Simulation summary

In8 S3 Se2 Te3 [Cm, monoclinic] | MS1 | density of states within about 0.4 eV of the Fermi level 0.367 states/eV per atom